When triclinic C12H11BrO4S [P-1] is calculated with r2SCAN+rVV10, the E_f is -0.24 eV per atom.
We ran rSCAN on SrRhAs [P63/mmc] and found that its E_f is -0.91 eV per atom.
We ran r2SCAN+rVV10 on BaCuAgSb2 [I-4m2] and found that its E_f is -0.51 eV per atom.
When orthorhombic Cr2WReTa4 [Pmm2] is calculated with r²SCAN, the E_f is -0.10 eV per atom.